First-principles data

Calculations on Pd₁₁In₅ [P2/m] with r2SCAN meta-GGA yield a unit cell volume of 261.8 Å³, a number of atoms in the cell of 16 and a volume per atom of 16.36 Å³. Calculations on SrO₂ [Cmcm] with BLYP yield a unit cell volume (Z = 4) of 220.2 Å³.